Calculated properties

We ran RPBE on orthorhombic perovskite AlO3Sc and found that its cell volume V is 195.6 Å³ and its number of formula units Z is 4.

When Er2GaSi in Pmc21 is calculated with r2SCAN+rVV10, the cell volume V (8 atoms) is 172.7 Å³.

When BaFeKNa2O18Si4Ti3 in P1 is calculated with r2SCAN+U, the cell volume V (Z = 1) is 379.8 Å³ and the volume per atom is 12.66 Å³.

When ZrV26 in Im-3m is calculated with DFT (r2SCAN), the unit cell volume is 756.0 Å³, the number of formula units Z is 2 and the volume per atom is 14.00 Å³.

When HfWVN3 in Imm2 is calculated with DFT (r2SCAN), the unit cell volume (12 atoms) is 125.4 Å³.

We ran r2SCAN+U on NaO8V4 in Cm and found that its conventional cell volume is 289.1 Å³, its number of formula units Z is 2 and its volume per atom is 11.12 Å³.

We ran DFT (r2SCAN) on Ba2Ge3Pt in P6/mmm and found that its cell volume is 326.0 Å³, its number of formula units Z is 2 and its volume per atom is 27.17 Å³.

When CaGaInIr in Cmc2_1 is calculated with DFT (r2SCAN), the unit-cell volume (Z = 4) is 330.9 Å³ and the volume per atom is 20.68 Å³.

We ran PET-OMat-S (machine-learned potential) on Mg2Sc2Li in I4/mmm and found that its cell volume is 223.2 Å³ and its number of formula units Z is 2.

When Au2CuPt in P4/mmm is calculated with DFT (r2SCAN), the volume of the unit cell is 62.12 Å³ and the number of formula units Z is 1.

When Ag2SSe5Ta2 in Cm is calculated with DFT-PBEsol, the cell volume V (20 atoms) is 403.1 Å³ and the volume per atom is 20.16 Å³.

When B3BrCd5O9 in Cm is calculated with DFT (r2SCAN), the unit cell volume (Z = 2) is 463.3 Å³ and the volume per atom is 12.87 Å³.

When C4Hf2Nb3Ta in C2 is calculated with DFT (r2SCAN), the unit cell volume is 276.7 Å³ and the number of formula units Z is 2.

We ran r2SCAN+rVV10 on YInCl6 in C2/c and found that its unit cell volume is 894.6 Å³ and its number of formula units Z is 4.

We ran r2SCAN+rVV10 on Fe2O9Se3 in P6_3/m and found that its cell volume V (28 atoms) is 385.8 Å³ and its volume per atom is 13.78 Å³.

When AgSe8Y5 in I-4 is calculated with PET-MAD-S 1.6 (machine-learned potential), the unit-cell volume is 661.5 Å³ and the number of formula units Z is 2.

We ran DFT (r2SCAN) on Ti3Co2Au3 in P-62m and found that its volume of the conventional unit cell is 119.5 Å³ and its number of formula units Z is 1.

We ran DFT-PBE on Ir3Ni2Ru in P3m1 and found that its volume of the unit cell (Z = 1) is 80.28 Å³.

When Nb2O5 in Pmmn is calculated with MACE-MPA-0+D3(BJ) (machine-learned potential), the unit cell volume is 202.9 Å³ and the number of atoms in the cell is 14.

We ran DFT (r2SCAN) on MgS2Zn in Pna2_1 and found that its cell volume is 338.1 Å³ and its number of formula units Z is 4.

When F6PbW in P312 is calculated with DFT (r2SCAN), the volume of the conventional unit cell is 135.6 Å³ and the number of atoms in the cell is 8.

We ran DFT (r2SCAN) on CaLi2O4Pd2 in C2/m and found that its unit cell volume is 207.4 Å³ and its number of atoms in the cell is 18.

We ran DFT (r2SCAN) on Co3NiRu3 in R3m (remark: doubtful) and found that its unit cell volume (hexagonal axes, Z = 3) is 257.8 Å³.

We ran r2SCAN+rVV10 on geikielite (MgTiO3) in R-3 and found that its unit cell volume (hexagonal axes, Z = 6) is 303.6 Å³.